When ordered Cd<sub>0.5</sub>Zn<sub>0.5</sub>O (Pmc2<sub>1</sub>) is calculated with DFT (PBE), the cell volume V (8 atoms) is 116.5 Å³.